At the r²SCAN level, N7 O1 Ti8 (Fm$\bar{3}$m, No. 225) shows a lowest principal value of ρ$_e$-ph at 300 K from r2SCAN with any correction for spin-orbit interaction of 31.88 μΩ-cm.